First-principles data

compound, space group, expt., functional, isochoric heat capacity C_V at T = 50 K [J/(mol K)], isochoric heat capacity C_V at T = 100 K [J/(mol K)], isochoric heat capacity C_V at T = 200 K [J/(mol K)], isochoric heat capacity C_V at T = 298 K [J/(mol K)], isochoric heat capacity C_V at T = 600 K [J/(mol K)], isochoric heat capacity C_V at T = 1000 K [J/(mol K)]
YCrTiO5, Pbam, -, r2SCAN+U, 14.4, 50.4, 112.8, 147.2, 183.2, 193.6
CdSb2O6, P-31m, -, DFT (r2SCAN), 28.8, 67.5, 127.8, 165.6, 206.1, 217.8
MnCu3, Pm-3m, -, DFT (r2SCAN), 25.6, 63.6, 88.0, 94.4, 98.4, 99.2
BiZn2ScO6, R3, -, DFT (r2SCAN), 33, 86, 161, 199, 234, 244
Li8PtO6, R-3, -, DFT (r2SCAN), 16, 69, 190, 264, 340, 362
Li2ZnCl4, Fd-3m, -, DFT (r2SCAN), 44.8, 102.2, 148.4, 161.7, 171.5, 173.6
TlCuSe, P4/nmm, -, r2SCAN+rVV10, 47.7, 64.5, 72.0, 73.5, 74.4, 74.7
TeSO4, Cc, -, DFT (r2SCAN), 27.0, 54.0, 88.8, 109.2, 135.0, 144.0
Ca2ZnAsP, Cmc21, -, DFT (r2SCAN), 31.0, 75.5, 108.0, 116.5, 122.5, 124.0
SnGe7, P-43m, -, DFT (r2SCAN), 56.0, 118.4, 171.2, 185.6, 196.0, 198.4
AgCuF6, R-3, -, DFT (r2SCAN), 28.8, 80.0, 141.6, 168.0, 190.4, 196.0
ZnSnSbAs, R3m, -, r2SCAN+rVV10, 39.6, 71.2, 90.8, 95.6, 98.8, 99.2
Ca2Mo3O8, P63mc, -, r2SCAN+U, 32, 94, 194, 248, 302, 316
MnTiVSe4, Cm, -, DFT (r2SCAN), 49.0, 112.0, 154.0, 164.5, 172.2, 173.6
RbSbO2, C2/c, -, DFT (r2SCAN), 31.6, 52.0, 74.0, 84.8, 95.2, 98.0
Ba2MgSeO6, Fm-3m, -, DFT (r2SCAN), 28, 83, 160, 199, 234, 244
FeSbTe, P21/c, -, DFT (r2SCAN), 21.3, 48.3, 66.0, 70.8, 73.8, 74.4
LaB2O4Cl, P-1, -, DFT (r2SCAN), 26.4, 64.0, 104.0, 128.0, 167.2, 185.6
BaLa2IrO6(O2), P2/m, -, DFT (r2SCAN), 52, 118, 202, 241, 282, 293
Ca2TeO5, C2/c, -, DFT (r2SCAN), 18.4, 59.2, 120.0, 152.0, 184.8, 193.6
BaCaZnP2, Cmc21, -, r2SCAN+rVV10, 35.0, 75.5, 107.5, 116.5, 122.5, 124.0
Ba2MnB6O12, R-3, -, r2SCAN+U, 65, 151, 250, 315, 428, 481
K2B12H12, Fm-3, -, DFT (r2SCAN), 57, 88, 151, 244, 434, 533
Ag2Sc2HfS6, P-31m, -, DFT (r2SCAN), 77, 154, 229, 252, 268, 272
CaAgF3, Pnma, -, DFT (r2SCAN), 37.5, 70.0, 102.0, 113.0, 121.5, 123.5
KCdSb, P4/nmm, -, r2SCAN+rVV10, 41.4, 63.0, 71.7, 73.2, 74.4, 74.7
K4Ru2OCl10, I4/mmm, -, r2SCAN+rVV10, 139, 260, 355, 386, 413, 420
Ag2ScInSe4, I-4, -, r2SCAN+rVV10, 89.6, 144.8, 180.8, 190.4, 197.6, 198.4
CaMn8S16, P-3m1, -, r2SCAN+rVV10, 92, 288, 492, 558, 608, 618
pauflerite (VO(SO4)), -, -, r2SCAN+U, 15.4, 44.1, 86.1, 111.3, 149.1, 163.8
Cs3PO4, Pnma, -, DFT (r2SCAN), 76.0, 109.6, 138.4, 156.0, 183.2, 192.8
XeF4, P21/c, "heat capacity 118 J/(mol K) (solid, 298 K)", r2SCAN+rVV10, 37.5, 66.5, 94.0, 107.0, 119.5, 123.0